| compound | space group | method | unit cell volume (hexagonal axes, Z = 6) [Å³] |
|---|---|---|---|
| PbSnSSe | R3m | r²SCAN | 651.1 |